Calculated properties

In$_3$LuNa$_2$Te$_6$ (P$\bar{3}$m1, #164), spin-orbit: if heavy; the Boltzmann equation for a metal (r2SCAN, scaled by Ziman's formula, with PBEsol's spin-orbit correction); Ziman resistivity ρ$_e$-ph at T = 77 K (r²SCAN plus SOC correction, if any) 15.69 micro-ohm cm